Calculated properties

Task: estimate the r2SCAN+rVV10 result for Al2GaBiS6 (C2/c, monoclinic).
Answer: phonon contribution to the Helmholtz free energy (T = 50 K) 43 meV atom⁻¹, phonon contribution to the Helmholtz free energy (T = 100 K) 39 meV atom⁻¹, phonon contribution to the Helmholtz free energy (T = 200 K) 23 meV atom⁻¹, phonon contribution to the Helmholtz free energy (T = 298 K) -3 meV atom⁻¹, phonon contribution to the Helmholtz free energy (T = 600 K) -122 meV atom⁻¹ and phonon contribution to the Helmholtz free energy (T = 1000 K) -339 meV atom⁻¹

Task: estimate the DFT (r2SCAN) result for SnAu4P10 (R3m, rhombohedral).
Answer: phonon contribution to the Helmholtz free energy (T = 50 K) 44 meV atom⁻¹, phonon contribution to the Helmholtz free energy (T = 100 K) 39 meV atom⁻¹, phonon contribution to the Helmholtz free energy (T = 200 K) 22 meV atom⁻¹, phonon contribution to the Helmholtz free energy (T = 298 K) -5 meV atom⁻¹, phonon contribution to the Helmholtz free energy (T = 600 K) -128 meV atom⁻¹ and phonon contribution to the Helmholtz free energy (T = 1000 K) -349 meV atom⁻¹

Q: What does DFT (r2SCAN) give for Ta2S (Pbcm, orthorhombic)?
A: The phonon contribution to the Helmholtz free energy (T = 50 K) is 36 meV atom⁻¹, the phonon contribution to the Helmholtz free energy (T = 100 K) is 32 meV atom⁻¹, the phonon contribution to the Helmholtz free energy (T = 200 K) is 15 meV atom⁻¹, the phonon contribution to the Helmholtz free energy (T = 298 K) is -12 meV atom⁻¹, the phonon contribution to the Helmholtz free energy (T = 600 K) is -138 meV atom⁻¹ and the phonon contribution to the Helmholtz free energy (T = 1000 K) is -365 meV atom⁻¹.

Task: estimate the DFT (r2SCAN) result for RuRh2MgO6 (R3, rhombohedral).
Answer: phonon contribution to the Helmholtz free energy (T = 50 K) 73 meV atom⁻¹, phonon contribution to the Helmholtz free energy (T = 100 K) 72 meV atom⁻¹, phonon contribution to the Helmholtz free energy (T = 200 K) 65 meV atom⁻¹, phonon contribution to the Helmholtz free energy (T = 298 K) 52 meV atom⁻¹, phonon contribution to the Helmholtz free energy (T = 600 K) -22 meV atom⁻¹ and phonon contribution to the Helmholtz free energy (T = 1000 K) -176 meV atom⁻¹

Task: estimate the r2SCAN+rVV10 result for Nb2Cs3Br9 (P63/mmc, hexagonal).
Answer: phonon contribution to the Helmholtz free energy (T = 50 K) 18 meV atom⁻¹, phonon contribution to the Helmholtz free energy (T = 100 K) 10 meV atom⁻¹, phonon contribution to the Helmholtz free energy (T = 200 K) -22 meV atom⁻¹, phonon contribution to the Helmholtz free energy (T = 298 K) -64 meV atom⁻¹, phonon contribution to the Helmholtz free energy (T = 600 K) -240 meV atom⁻¹ and phonon contribution to the Helmholtz free energy (T = 1000 K) -533 meV atom⁻¹

Q: What does DFT (r2SCAN) give for delta′-NbN (P63/mmc)?
A: The phonon contribution to the Helmholtz free energy (T = 50 K) is 73 meV atom⁻¹, the phonon contribution to the Helmholtz free energy (T = 100 K) is 72 meV atom⁻¹, the phonon contribution to the Helmholtz free energy (T = 200 K) is 67 meV atom⁻¹, the phonon contribution to the Helmholtz free energy (T = 298 K) is 54 meV atom⁻¹, the phonon contribution to the Helmholtz free energy (T = 600 K) is -18 meV atom⁻¹ and the phonon contribution to the Helmholtz free energy (T = 1000 K) is -169 meV atom⁻¹.

Q: What does DFT (r2SCAN) give for Sr2Ga2SiO7 (P21)?
A: The phonon contribution to the Helmholtz free energy (T = 50 K) is 71 meV atom⁻¹, the phonon contribution to the Helmholtz free energy (T = 100 K) is 69 meV atom⁻¹, the phonon contribution to the Helmholtz free energy (T = 200 K) is 59 meV atom⁻¹, the phonon contribution to the Helmholtz free energy (T = 298 K) is 42 meV atom⁻¹, the phonon contribution to the Helmholtz free energy (T = 600 K) is -47 meV atom⁻¹ and the phonon contribution to the Helmholtz free energy (T = 1000 K) is -218 meV atom⁻¹.

Task: estimate the DFT (r2SCAN) result for LaOS (Cmce, orthorhombic).
Answer: phonon contribution to the Helmholtz free energy (T = 50 K) 44 meV atom⁻¹, phonon contribution to the Helmholtz free energy (T = 100 K) 41 meV atom⁻¹, phonon contribution to the Helmholtz free energy (T = 200 K) 27 meV atom⁻¹, phonon contribution to the Helmholtz free energy (T = 298 K) 3 meV atom⁻¹, phonon contribution to the Helmholtz free energy (T = 600 K) -110 meV atom⁻¹ and phonon contribution to the Helmholtz free energy (T = 1000 K) -318 meV atom⁻¹

Task: estimate the r2SCAN+U result for CoPO4 (cobalt(III) phosphate) (Pna21, orthorhombic).
Answer: phonon contribution to the Helmholtz free energy (T = 50 K) 88 meV atom⁻¹, phonon contribution to the Helmholtz free energy (T = 100 K) 86 meV atom⁻¹, phonon contribution to the Helmholtz free energy (T = 200 K) 76 meV atom⁻¹, phonon contribution to the Helmholtz free energy (T = 298 K) 59 meV atom⁻¹, phonon contribution to the Helmholtz free energy (T = 600 K) -23 meV atom⁻¹ and phonon contribution to the Helmholtz free energy (T = 1000 K) -183 meV atom⁻¹

Task: estimate the DFT (r2SCAN) result for Cu3Si (tricopper silicide) (I4/mmm, tetragonal).
Answer: phonon contribution to the Helmholtz free energy (T = 50 K) 34 meV atom⁻¹, phonon contribution to the Helmholtz free energy (T = 100 K) 32 meV atom⁻¹, phonon contribution to the Helmholtz free energy (T = 200 K) 16 meV atom⁻¹, phonon contribution to the Helmholtz free energy (T = 298 K) -11 meV atom⁻¹, phonon contribution to the Helmholtz free energy (T = 600 K) -134 meV atom⁻¹ and phonon contribution to the Helmholtz free energy (T = 1000 K) -358 meV atom⁻¹

Task: estimate the DFT (r2SCAN) result for SrScO5As (C2/c, monoclinic).
Answer: phonon contribution to the Helmholtz free energy (T = 50 K) 68 meV atom⁻¹, phonon contribution to the Helmholtz free energy (T = 100 K) 66 meV atom⁻¹, phonon contribution to the Helmholtz free energy (T = 200 K) 56 meV atom⁻¹, phonon contribution to the Helmholtz free energy (T = 298 K) 38 meV atom⁻¹, phonon contribution to the Helmholtz free energy (T = 600 K) -51 meV atom⁻¹ and phonon contribution to the Helmholtz free energy (T = 1000 K) -225 meV atom⁻¹

Task: estimate the r2SCAN+rVV10 result for beta-germanium diselenide (P21/c, monoclinic).
Answer: phonon contribution to the Helmholtz free energy (T = 50 K) 28 meV atom⁻¹, phonon contribution to the Helmholtz free energy (T = 100 K) 22 meV atom⁻¹, phonon contribution to the Helmholtz free energy (T = 200 K) -2 meV atom⁻¹, phonon contribution to the Helmholtz free energy (T = 298 K) -37 meV atom⁻¹, phonon contribution to the Helmholtz free energy (T = 600 K) -187 meV atom⁻¹ and phonon contribution to the Helmholtz free energy (T = 1000 K) -444 meV atom⁻¹

Task: estimate the r2SCAN+rVV10 result for AgAlSe2 (silver aluminum selenide) (P-4m2, tetragonal).
Answer: phonon contribution to the Helmholtz free energy (T = 50 K) 30 meV atom⁻¹, phonon contribution to the Helmholtz free energy (T = 100 K) 24 meV atom⁻¹, phonon contribution to the Helmholtz free energy (T = 200 K) 0.0 meV atom⁻¹, phonon contribution to the Helmholtz free energy (T = 298 K) -34 meV atom⁻¹, phonon contribution to the Helmholtz free energy (T = 600 K) -182 meV atom⁻¹ and phonon contribution to the Helmholtz free energy (T = 1000 K) -437 meV atom⁻¹

Q: What does DFT (r2SCAN) give for BaCa3F8 (Pm-3m)?
A: The phonon contribution to the Helmholtz free energy (T = 50 K) is 42 meV atom⁻¹, the phonon contribution to the Helmholtz free energy (T = 100 K) is 40 meV atom⁻¹, the phonon contribution to the Helmholtz free energy (T = 200 K) is 28 meV atom⁻¹, the phonon contribution to the Helmholtz free energy (T = 298 K) is 5 meV atom⁻¹, the phonon contribution to the Helmholtz free energy (T = 600 K) is -105 meV atom⁻¹ and the phonon contribution to the Helmholtz free energy (T = 1000 K) is -309 meV atom⁻¹.

Q: What does r2SCAN+rVV10 give for Sn2Cd2SbAs3 (C2, monoclinic)?
A: The phonon contribution to the Helmholtz free energy (T = 50 K) is 24 meV atom⁻¹, the phonon contribution to the Helmholtz free energy (T = 100 K) is 17 meV atom⁻¹, the phonon contribution to the Helmholtz free energy (T = 200 K) is -9 meV atom⁻¹, the phonon contribution to the Helmholtz free energy (T = 298 K) is -46 meV atom⁻¹, the phonon contribution to the Helmholtz free energy (T = 600 K) is -204 meV atom⁻¹ and the phonon contribution to the Helmholtz free energy (T = 1000 K) is -473 meV atom⁻¹.

Task: estimate the DFT (r2SCAN) result for Sr2CaB2O6 (C2/m, monoclinic).
Answer: phonon contribution to the Helmholtz free energy (T = 50 K) 85 meV atom⁻¹, phonon contribution to the Helmholtz free energy (T = 100 K) 83 meV atom⁻¹, phonon contribution to the Helmholtz free energy (T = 200 K) 74 meV atom⁻¹, phonon contribution to the Helmholtz free energy (T = 298 K) 57 meV atom⁻¹, phonon contribution to the Helmholtz free energy (T = 600 K) -26 meV atom⁻¹ and phonon contribution to the Helmholtz free energy (T = 1000 K) -189 meV atom⁻¹

Task: estimate the DFT (r2SCAN) result for Y2ZrS5 (Pnma).
Answer: phonon contribution to the Helmholtz free energy (T = 50 K) 39 meV atom⁻¹, phonon contribution to the Helmholtz free energy (T = 100 K) 36 meV atom⁻¹, phonon contribution to the Helmholtz free energy (T = 200 K) 22 meV atom⁻¹, phonon contribution to the Helmholtz free energy (T = 298 K) -3 meV atom⁻¹, phonon contribution to the Helmholtz free energy (T = 600 K) -119 meV atom⁻¹ and phonon contribution to the Helmholtz free energy (T = 1000 K) -333 meV atom⁻¹

Task: estimate the DFT (r2SCAN) result for langasite-type HfGa5La3O14.
Answer: phonon contribution to the Helmholtz free energy (T = 50 K) 63 meV atom⁻¹, phonon contribution to the Helmholtz free energy (T = 100 K) 61 meV atom⁻¹, phonon contribution to the Helmholtz free energy (T = 200 K) 50 meV atom⁻¹, phonon contribution to the Helmholtz free energy (T = 298 K) 32 meV atom⁻¹, phonon contribution to the Helmholtz free energy (T = 600 K) -62 meV atom⁻¹ and phonon contribution to the Helmholtz free energy (T = 1000 K) -242 meV atom⁻¹

Task: estimate the DFT (r2SCAN) result for ZrPdKF7 (Pnna, orthorhombic).
Answer: phonon contribution to the Helmholtz free energy (T = 50 K) 46 meV atom⁻¹, phonon contribution to the Helmholtz free energy (T = 100 K) 43 meV atom⁻¹, phonon contribution to the Helmholtz free energy (T = 200 K) 28 meV atom⁻¹, phonon contribution to the Helmholtz free energy (T = 298 K) 4 meV atom⁻¹, phonon contribution to the Helmholtz free energy (T = 600 K) -110 meV atom⁻¹ and phonon contribution to the Helmholtz free energy (T = 1000 K) -318 meV atom⁻¹

Q: What does DFT (r2SCAN) give for Ba3NaSbO6 (R-3c, rhombohedral)?
A: The phonon contribution to the Helmholtz free energy (T = 50 K) is 49 meV atom⁻¹, the phonon contribution to the Helmholtz free energy (T = 100 K) is 47 meV atom⁻¹, the phonon contribution to the Helmholtz free energy (T = 200 K) is 33 meV atom⁻¹, the phonon contribution to the Helmholtz free energy (T = 298 K) is 11 meV atom⁻¹, the phonon contribution to the Helmholtz free energy (T = 600 K) is -97 meV atom⁻¹ and the phonon contribution to the Helmholtz free energy (T = 1000 K) is -298 meV atom⁻¹.

Q: What does r2SCAN+U give for YBiFe2O6 (R3)?
A: The phonon contribution to the Helmholtz free energy (T = 50 K) is 58 meV atom⁻¹, the phonon contribution to the Helmholtz free energy (T = 100 K) is 56 meV atom⁻¹, the phonon contribution to the Helmholtz free energy (T = 200 K) is 46 meV atom⁻¹, the phonon contribution to the Helmholtz free energy (T = 298 K) is 27 meV atom⁻¹, the phonon contribution to the Helmholtz free energy (T = 600 K) is -67 meV atom⁻¹ and the phonon contribution to the Helmholtz free energy (T = 1000 K) is -248 meV atom⁻¹.

Task: estimate the DFT (r2SCAN) result for layered lithium niobite.
Answer: phonon contribution to the Helmholtz free energy (T = 50 K) 73 meV atom⁻¹, phonon contribution to the Helmholtz free energy (T = 100 K) 72 meV atom⁻¹, phonon contribution to the Helmholtz free energy (T = 200 K) 67 meV atom⁻¹, phonon contribution to the Helmholtz free energy (T = 298 K) 56 meV atom⁻¹, phonon contribution to the Helmholtz free energy (T = 600 K) -15 meV atom⁻¹ and phonon contribution to the Helmholtz free energy (T = 1000 K) -163 meV atom⁻¹

Task: estimate the DFT (r2SCAN) result for IrGaInO6 (P-31c, trigonal).
Answer: phonon contribution to the Helmholtz free energy (T = 50 K) 70 meV atom⁻¹, phonon contribution to the Helmholtz free energy (T = 100 K) 69 meV atom⁻¹, phonon contribution to the Helmholtz free energy (T = 200 K) 60 meV atom⁻¹, phonon contribution to the Helmholtz free energy (T = 298 K) 45 meV atom⁻¹, phonon contribution to the Helmholtz free energy (T = 600 K) -37 meV atom⁻¹ and phonon contribution to the Helmholtz free energy (T = 1000 K) -201 meV atom⁻¹

Task: estimate the r2SCAN+rVV10 result for MgAgLaTe3 (P21/m, monoclinic).
Answer: phonon contribution to the Helmholtz free energy (T = 50 K) 19 meV atom⁻¹, phonon contribution to the Helmholtz free energy (T = 100 K) 12 meV atom⁻¹, phonon contribution to the Helmholtz free energy (T = 200 K) -17 meV atom⁻¹, phonon contribution to the Helmholtz free energy (T = 298 K) -57 meV atom⁻¹, phonon contribution to the Helmholtz free energy (T = 600 K) -225 meV atom⁻¹ and phonon contribution to the Helmholtz free energy (T = 1000 K) -508 meV atom⁻¹